Task: estimate the DFT-r2SCAN result for Sr3Pd2Au2Ge4 in Immm.
Answer: E above hull 0.0 meV atom⁻¹, cohesive energy of the solid 4.02 eV/atom, DOS(E_F) 0.50 per eV per atom, γ_bare 13.0 mJ/(mol K²), density ρ 7.70 g/cm3 and formation energy per atom including spin-orbit coupling -0.758 eV/atom

Q: What does DFT-r2SCAN give for Mn₂FePd₅ in #139?
A: The E above hull is 61 meV atom⁻¹, the cohesive energy of the solid is 4.26 eV/atom, the DOS(E_F) is 0.56 per eV per atom, the γ_bare is 10.56 mJ/(mol K²) and the density ρ is 9.92 g/cm3.

Task: estimate the DFT-r2SCAN result for Sr₂Pd₅Sn₄ in #69.
Answer: E above hull 69 meV atom⁻¹, cohesive energy of the solid 4.03 eV/atom, DOS(E_F) 0.57 per eV per atom, γ_bare 14.7 mJ/(mol K²), density ρ 7.69 g/cm3 and formation energy per atom including spin-orbit coupling -0.652 eV/atom

Task: estimate the DFT-r2SCAN result for Ba2PdPt4Sb3 in P-4m2.
Answer: E above hull 32 meV atom⁻¹, cohesive energy of the solid 4.65 eV/atom, DOS(E_F) 0.52 per eV per atom, γ_bare 12.2 mJ/(mol K²), density ρ 10.81 g/cm3 and formation energy per atom including spin-orbit coupling -0.768 eV/atom

Task: estimate the DFT-r2SCAN result for LiPtTeO₆ in #163.
Answer: E above hull 71 meV atom⁻¹, cohesive energy of the solid 3.97 eV/atom, DOS(E_F) 0.40 per eV per atom, γ_bare 8.46 mJ/(mol K²), density ρ 6.79 g/cm3 and formation energy per atom including spin-orbit coupling -1.019 eV/atom

Q: What does DFT-r2SCAN give for Y₃HfRu₄ in #166?
A: The E above hull is 40 meV atom⁻¹, the cohesive energy of the solid is 5.91 eV/atom, the DOS(E_F) is 0.54 per eV per atom, the γ_bare is 10.16 mJ/(mol K²), the density ρ is 9.42 g/cm3 and the formation energy per atom including spin-orbit coupling is -0.425 eV/atom.

Q: What does r2SCAN+U give for Li₂TiV₃O₈ in #166?
A: The E above hull is 17 meV atom⁻¹, the DOS(E_F) is 0.09 per eV per atom, the γ_bare is 2.9 mJ/(mol K²) and the density ρ is 3.96 g/cm3.

Q: What does DFT-r2SCAN give for Sc₄PSe₃ in #139?
A: The E above hull is 23 meV atom⁻¹, the cohesive energy of the solid is 5.22 eV/atom, the DOS(E_F) is 0.41 per eV per atom, the γ_bare is 7.68 mJ/(mol K²) and the density ρ is 4.65 g/cm3.